Crystal; Method; Remark; Result
Co₂Si (001) [Pnma] deposited on BiVO₄ (010) [Pbcn]; r²SCAN+rVV10 with HSE06 band edges; this method failed a lab check: a barrier's change between two metals on one substrate; "ΦBn 0.760 eV; ΦBp 2.79 eV"
Er/GaP (110) interface; r²SCAN with HSE06 band edges; "this method failed a lab check: a barrier's change between two contacts on one III–V crystal; this method failed a lab check: a barrier's change between two nitrides or other such compounds on Si or Ge; 4f levels left out"; "ΦBn 1.00 eV; ΦBp 1.23 eV"
Al (110)–arsenene monolayer interface; r²SCAN+rVV10 with HSE06 band edges; this method failed a lab check: a barrier's change between two contacts, against spectra; "ΦBn 0.623 eV; ΦBp 1.482 eV"
Sr₂Nb₅O₉ (001) [P4/mmm] deposited on SrO (100) [Fm-3m]; r²SCAN+rVV10 with HSE06 band edges; this method failed a lab check: a barrier's change between two metals on one substrate; "ΦBn 1.28 eV; ΦBp 3.49 eV"
TiRe/AlN (0001) interface; r²SCAN with HSE06 band edges; this method failed its lab check; "ΦBn 1.99 eV; ΦBp 3.62 eV"
Fm-3m Co2MnSi(211) on P-3m1 MgBr2(0001), fit 2; r²SCAN+rVV10 with HSE06 band edges; this method failed a lab check: a barrier's change between two metals on one substrate; "ΦBn 1.02 eV; ΦBp 4.44 eV"
TaTe₂ (20-1) [C2/m] deposited on Sr₄As₂O (001) [I4/mmm]; r²SCAN+rVV10 with HSE06 band edges; this method failed a lab check: a barrier's change between two metals on one substrate; "ΦBn 1.40 eV; ΦBp 0.348 eV"
Bi (0001) on a ZrO₂ (110) (polar orthorhombic hafnia structure) substrate; r²SCAN+rVV10 with HSE06 band edges; -; ΦBn 2.42 eV